Calculated properties

TaMoSe₂S₂ (space group P6̄m2, #187) | DFT-HSE06 | computed Eg: 0.00 eV
RaMnH₉ (space group P6₃/mmc, #194) | DFT-r2SCAN | computed Eg: 3.62 eV
RbBrF₂ (space group R3̄m, #166) | DFT-r2SCAN | computed Eg: 3.41 eV
Mn2Fe3Co5 (space group P4/mmm), at 12 GPa | PBEsol+DMFT | computed Eg: 0.00 eV
K₂UTe₂Se (space group C2/m, #12) | DFT-HSE06 | computed Eg: 1.95 eV
SrNiRuP₂ (space group I4̄m2, #119) | DFT-HSE06 | computed Eg: 0.00 eV
BaFe(BO₃)₂ (space group P1̄, #2) | DFT-HSE06 | computed Eg: 1.32 eV
patronite VS₄ | DFT-HSE06 | computed Eg: 2.47 eV [measured: band gap = 1.0 eV (approximate)]
RbNaPH (space group P3m1), on the lattice of KNaPH | DFT-HSE06 | computed Eg: 2.07 eV
C₇H₄AgNO₂S₂ (space group P2₁/c, #14) | DFT-HSE06 | computed Eg: 2.58 eV
Ba3ScPu2O9 (space group P-3m1) | DFT-HSE06 | computed Eg: 1.38 eV
HgBF₄ (space group C2/m, #12) | DFT-HSE06 | computed Eg: 4.15 eV
C₆H₇N₃O₃ (space group P2₁/c, #14), +1.6% biaxial strain in the (001) plane, other dimensions held | RS-DDH | computed Eg: 5.89 eV
HfTi₂N₂ (space group Immm, #71) | DFT-HSE06 | computed Eg: 0.00 eV
Mg₃(AsO₄)₂ (space group Cmce, #64) | DFT-HSE06 | computed Eg: 5.08 eV
FeNi2 (space group Cmcm), (001) surface, 5.2 Å film | DFT-HSE06 | computed Eg: 0.00 eV